Q: What does BLYP give for Rb2PbZnF6 (Fm-3m)?
A: The unit cell volume (40 atoms) is 754.7 Å³.

Q: What does r2SCAN give for Ge7C (Pmn2_1)?
A: The unit cell volume is 317.8 Å³, the number of formula units Z is 2 and the volume per atom is 19.86 Å³.

Task: estimate the rev-vdW-DF2 result for MgLi4P2 (Cmmm).
Answer: unit cell volume (14 atoms) 232.8 Å³ and volume per atom 16.63 Å³

Q: What does r2SCAN give for Co2AgAl (P3m1)?
A: The unit cell volume is 53.67 Å³, the number of formula units Z is 1 and the volume per atom is 13.42 Å³.